Formula & Symmetry & Method & ΔE$_{hull}$ [meV atom⁻¹] & Cohesion energy [eV per atom] & D(E$_F$) [per eV per atom] & Band value of the electronic specific heat coefficient [mJ/(mol K²)] & Calculated density [g cm⁻³] \\
\hline
Ba$_3$RhZn$_3$ intermetallic & C2/m & DFT-r2SCAN & 41 & 2.54 & 0.56 & 9.17 & 5.56 \\
strontium magnesium germanide (SrMgGe$_3$) & Cmcm & DFT-r2SCAN & 95 & 3.38 & 0.29 & 3.35 & 4.67 \\